[DFT-LDA] 1T-niobium disulfide: unit cell volume = 53.37 Å³, number of atoms in the cell = 3
[PET-OMAD-S (machine-learned potential)] Sn3Se2Te [Immm]: unit cell volume (Z = 2) = 334.8 Å³, volume per atom = 27.90 Å³
[DFT (PBEsol)] half-Heusler TiIrSb: unit cell volume (Z = 4) = 227.6 Å³
[r2SCAN meta-GGA] Li4TiS4 [I-42m, no. 121]: unit cell volume (18 atoms) = 369.5 Å³
[MACE-MPA-0 (machine-learned potential)] CsNa2Bi [Fm-3m]: unit cell volume (Z = 4) = 566.7 Å³, volume per atom = 35.42 Å³
[PET-MAD-S 1.6 (machine-learned potential)] Al5PAs4 [R3m, no. 160]: unit cell volume (hexagonal axes) = 672.9 Å³, number of formula units Z = 3, volume per atom = 22.43 Å³
[MACE-MPA-0 (machine-learned potential)] MnRh2WO8 [P2/m, no. 10]: unit cell volume (Z = 1) = 136.0 Å³
[MACE-MPA-0 (machine-learned potential)] IrIn2BiO8 [Cmmm, no. 65] (remark: not the ground state): unit cell volume (Z = 2) = 317.9 Å³